DFT results

| Formula | Symmetry | Functional | Remark | Result |
|---|---|---|---|---|
| Ir2ZnB2 | #139 | r2SCAN+SOC | The undoped crystal's own electrons and holes change the coefficient by 10 μV/K or more up to 10²¹ per cm³ at 300 K, up to 10²¹ at 600 K and up to 10²¹ at 900 K, and the second set's often at heavier doping and lower temperature too. Those values hang on the overlap, and on giving electrons and holes the same relaxation time. r2SCAN can close a real gap. HSE06 gives these bands no gap | S (undoped, 300 K) 9 μV K⁻¹; S (undoped, 600 K) 8 μV K⁻¹; S (undoped, 900 K) 7 μV K⁻¹ |
| BaCaAs2 | P-62m | HSE06+SOC | - | undoped a-axis Seebeck coefficient at room temperature 569 μV K⁻¹; undoped a-axis Seebeck coefficient at 600 K 451 μV K⁻¹; undoped a-axis Seebeck coefficient at 900 K 386 μV K⁻¹; Seebeck coefficient Sc of the undoped material at room temperature -688 μV K⁻¹; Seebeck coefficient Sc of the undoped material at 600 K -454 μV K⁻¹; Seebeck coefficient Sc of the undoped material at 900 K -362 μV K⁻¹ |